First-principles data

W2Pt2AgAu (space group Imma) was studied in r2SCAN meta-GGA, where its unit cell volume equals 387.1 Å³ and its number of formula units Z equals 4. Sb3S4 (space group C2/m) was studied in rev-vdW-DF2, where its unit cell volume equals 340.3 Å³ and its number of formula units Z equals 2. Within rev-vdW-DF2, CsBiF4 (space group R-3m) is found to have a unit cell volume (hexagonal axes) of 368.0 Å³ and a number of atoms in the cell of 18. Within r2SCAN meta-GGA, Sr2PtCd (space group R3m) is found to have a unit cell volume (hexagonal axes) of 435.6 Å³ and a number of atoms in the cell of 12. ordered PbSe0.8Te0.2 (space group R3m) was studied in r²SCAN+SOC, where its unit cell volume (hexagonal axes, 30 atoms) equals 1012 Å³ and its volume per atom equals 33.74 Å³. Within AM05, MgTl2SiTe4 (space group I-42m) is found to have a unit cell volume (16 atoms) of 495.4 Å³. Within r2SCAN meta-GGA, ordered BaMg2In1.5Ga0.5 (space group P-4m2) is found to have a unit cell volume of 291.0 Å³ and a number of atoms in the cell of 10. Within DFT (PBE), InGa3AlN5 (space group Cm) is found to have a unit cell volume of 245.8 Å³ and a number of atoms in the cell of 20. Within DFT (PBEsol), SnSiO4 (space group P1) is found to have a unit cell volume of 230.0 Å³ and a number of formula units Z of 2. Si2GeO6 (space group C2) was studied in SevenNet-0 (machine-learned potential), where its unit cell volume (18 atoms) equals 246.7 Å³. MoOsB (space group Pnma) was studied in r2SCAN meta-GGA, where its unit cell volume equals 143.2 Å³ and its number of atoms in the cell equals 12. Within DFT (PBE), rhombohedral titanium trifluoride (space group R-3c) is found to have a unit cell volume (hexagonal axes, Z = 6) of 368.4 Å³. Within rVV10, Sn2PtS5Se (space group Cm) is found to have a unit cell volume of 408.1 Å³, a number of formula units Z of 2 and a volume per atom of 22.67 Å³. Sr4Ga6O12S (space group I-43m) was studied in SCAN+rVV10, where its unit cell volume equals 852.2 Å³, its number of formula units Z equals 2 and its volume per atom equals 18.53 Å³. Within RPBE, SnHfSi2O8 (space group Pmmm) is found to have a unit cell volume (12 atoms) of 130.4 Å³. LaAgSb2O5 (space group P21) was studied in r²SCAN+rVV10, where its unit cell volume equals 1146 Å³, its number of formula units Z equals 8 and its volume per atom equals 15.92 Å³. Within HISS, Sc6Pd3LiAg2 (space group Immm) is found to have a unit cell volume (Z = 2) of 453.4 Å³. C40 TaSi2 (space group P6422) was studied in DFT (PBE), where its unit cell volume (Z = 3) equals 131.9 Å³. Within DFT (PBEsol), Na2ScPSe2S2 (space group P2/m) is found to have a unit cell volume of 164.0 Å³ and a number of atoms in the cell of 8. Within r2SCAN meta-GGA, Hf4ZrC2N3 (space group I4mm) is found to have a unit cell volume (20 atoms) of 241.5 Å³. Sb2SeTe2 (space group R3m) was studied in optB88-vdW, where its unit cell volume (hexagonal axes) equals 482.3 Å³ and its number of atoms in the cell equals 15. NaReO4 (space group I41/a) was studied in SevenNet-0 (machine-learned potential), where its unit cell volume (Z = 4) equals 359.0 Å³. AuInS2 (space group P6_3/mmc) was studied in r2SCAN meta-GGA, where its unit cell volume equals 190.6 Å³, its number of atoms in the cell equals 8 and its volume per atom equals 23.83 Å³. Zr4N5 (space group C2/m) was studied in HSE06 hybrid DFT, where its unit cell volume equals 235.0 Å³ and its number of formula units Z equals 2. InAl5N6 (space group P3m1) was studied in DFT (PBEsol), where its unit cell volume equals 135.1 Å³ and its number of atoms in the cell equals 12. ordered Hf0.5Zr0.5O2 (space group Pban) was studied in PET-OMAD-S (machine-learned potential), where its unit cell volume equals 131.7 Å³ and its number of atoms in the cell equals 12. Within vdW-DF2, MgB2O4 (magnesium metaborate) (space group C2/c) is found to have a unit cell volume of 230.1 Å³, a number of formula units Z of 4 and a volume per atom of 8.218 Å³. Within r²SCAN+rVV10, Li2CaMg2GeTe2 (space group R-3m) is found to have a unit cell volume (hexagonal axes, Z = 3) of 587.0 Å³ and a volume per atom of 24.46 Å³. Bi2S5 (space group P2_1) was studied in r²SCAN+rVV10, where its unit cell volume equals 338.1 Å³ and its number of formula units Z equals 2. hexagonal gallium phosphide was studied in r2SCAN meta-GGA, where its unit cell volume (4 atoms) equals 81.01 Å³. Within rev-vdW-DF2, W2SSe3 (space group P3m1) is found to have a unit cell volume of 242.5 Å³ and a number of atoms in the cell of 12. Li2VCl4 (space group Imma) was studied in r²SCAN+U, where its unit cell volume equals 562.5 Å³ and its number of atoms in the cell equals 28.